Within PBEsol+D3(BJ), monoclinic CdF2N2 (space group C2/m) is found to have a conventional cell volume of 144.6 Å³ and a number of atoms in the cell of 10. Within r²SCANh, YSc15Mo8O48 (space group Fmm2) is found to have a conventional cell volume of 3370 Å³ and a number of formula units Z of 4. CdCl2-type Cl2Mg was studied in r²SCAN+D3(BJ)-ATM, where its conventional cell volume (hexagonal axes) equals 200.5 Å³ and its number of atoms in the cell equals 9. Within DFT-r2SCAN, tetragonal Hf2Ni (space group I4/mcm) (remark: doubtful) is found to have a conventional cell volume of 211.5 Å³ and a number of formula units Z of 4. Within PBE+D3, antifluorite Rb2O (space group Fm-3m) is found to have a conventional cell volume (12 atoms) of 308.8 Å³. orthorhombic PbS6ZnZr2 (space group Pmm2) was studied in DFT-PBEsol, where its conventional cell volume (10 atoms) equals 261.3 Å³. tetragonal Ge2LuPd2 (space group I4/mmm) was studied in DFT-PBEsol, where its conventional cell volume (Z = 2) equals 174.6 Å³. orthorhombic Ag2Ba2In (space group Immm) was studied in OFR2, where its conventional cell volume equals 302.6 Å³ and its number of formula units Z equals 2. Cu2O (space group Pn-3m) was studied in DFT-PBEsol, where its conventional cell volume equals 75.79 Å³ and its number of atoms in the cell equals 6. hexagonal CZr (space group P63mc) was studied in MACE-MPA-0 (machine-learned potential), where its conventional cell volume (8 atoms) equals 122.6 Å³. triclinic Cd2N2S5Se (space group P1) was studied in rVV10, where its conventional cell volume (10 atoms) equals 195.3 Å³ and its volume per atom equals 19.53 Å³. orthorhombic CsO (space group Cmce) was studied in DFT-r2SCAN, where its conventional cell volume equals 420.1 Å³ and its number of atoms in the cell equals 16. Within BLYP, tetragonal BaC2Ru2 (space group I4/mmm) is found to have a conventional cell volume of 175.1 Å³ and a number of atoms in the cell of 10. Within BLYP, Cu2CoSnS4 (space group I-42m) is found to have a conventional cell volume of 336.6 Å³ and a number of formula units Z of 2. Sc2ZrPdPt2 (space group C2/c) was studied in DFT-HSE06, where its conventional cell volume (Z = 4) equals 449.3 Å³. Within DFT-PBE, AsGa is found to have a conventional cell volume of 189.8 Å³ and a number of formula units Z of 4.